DFT results

Task: estimate the DFT-r2SCAN result for Fe₈Si [I4/mmm, No. 139].
Answer: distance between nearest iron atoms 2.40 Å and NN Fe–Si separation 2.41 Å

Task: estimate the DFT-r2SCAN result for AlCuSi₂N₄ [I4̄, No. 82].
Answer: average volume per atom 9.8 A^3/atom

Task: estimate the PET-OMat-S (machine-learned potential) result for Ga₂CdS₂Se₂ [P1, No. 1] (on the lattice of MnGa2S2Se2).
Answer: bulk modulus 43 GPa

Task: estimate the r2SCAN+U result for VMn₂SbO₆ [P2₁/c, No. 14].
Answer: average spin moment m_s per Mn site including the moments it induces 5 Bohr magnetons and average spin moment m_s per V site including the moments it induces 2 Bohr magnetons

Task: estimate the DFT-PBEsol result for the (10-10) surface of Mo2C [P-31m] (13.5 Å film).
Answer: density of states N(E) averaged over approximately E_F ± 0.2 eV 0.734 states/eV per atom

Q: What does DFT-r2SCAN give for LaLu3O4F4 [Imm2]?
A: The lowest Γ-point phonon frequency excluding acoustic modes (imaginary reported as negative) is 24.11 cm-1, the average high-frequency dielectric constant is 3.499 and the mean long-wavelength refractive index is 1.871.

Task: estimate the r2SCAN with HSE06 band edges result for an interstitial hydrogen atom (Hᵢ) in ZnNaP [P4/nmm, No. 129] (in the growth that favours it most).
Answer: ΔH_f (E_F = E_VBM + E_g/2) 1.91 eV

Task: estimate the DFT-r2SCAN result for Ni₂Sb [P4/nmm, No. 129].
Answer: average volume per atom 14.3 A^3/atom